Computed values

Compound & Space group & Case & Functional & Remark & Result \\
\hline
orthorhombic RhFe$_5$Ti$_6$ & Cmmm, #65 & - & r2SCAN & - & Curie transition temperature 557 K; mean-field critical temperature 674 K; Θ$_{CW}$ 654 K \\
rhombohedral Ir$_3$Te$_2$ & R32, #155 & - & PET-OMat-S (machine-learned potential) & without LO-TO splitting & top zone-centre optical mode 189 cm-1 \\
orthorhombic Al$_2$BiLaO$_6$ & Imm2, #44 & -3% uniaxial strain along [100] & r2SCAN & - & strain energy per atom 10.24 meV atom⁻¹; uniaxial stress σ (positive in tension) -10.21 GPa \\
orthorhombic GaSc$_3$Te$_6$ & Cmc2$_1$, #36 & interstitial Sc & r²SCAN+rVV10 with HSE06 band edges & further charges may be stable & 0–0 transition energy for hole capture starting from charge state +1 0.66 eV; Franck–Condon relaxation energy on hole trapping by the +1 charge state 0.44 eV \\